DFT-LDA run on InAuP2 (P-4m2) finished: volume of the unit cell (Z = 1) = 85.65 Å³
PET-OMAD-S (machine-learned potential) run on tetragonal Hf₃Y₄ (I4/mmm, #139) finished: cell volume V (14 atoms) = 367.5 Å³